Within r2SCAN meta-GGA, Cu2AlBS4 (I-4, no. 82) is found to have a percentage of the positive CTE contribution offset by negative-Grüneisen modes at 300 K (r2SCAN) of 0.00 % and a direction-averaged CLTE at 300 K (full QHA with r2SCAN) of 9.0 ppm/K.